Calculated properties

- wurtzite aluminum arsenide in P6₃mc, -3.6% [0001] uniaxial strain: r²SCAN strain energy per atom 14.21 meV atom⁻¹, uniaxial tensile stress (negative in compression) -5.507 GPa
- Sr₆Si₂NF in Fm3̄m, conduction electrons: r2SCAN + spin-orbit coupling (remark: The undoped crystal's own electrons and holes change the coefficient by 10 μV/K or more up to 10¹⁹ per cm³ at 600 K and up to 10¹⁹ at 900 K, and the second set's often at heavier doping and lower temperature too. Those values, of which some even have their sign reversed, hang on the gap, and on giving electrons and holes the same relaxation time. r2SCAN usually makes a gap too narrow. HSE06 gives these bands a gap of 0.38 eV) maximum S²σ/τ at 900 K for abs(S) ≥ 100 μV/K 20 ×10¹⁰ W/(m K² s)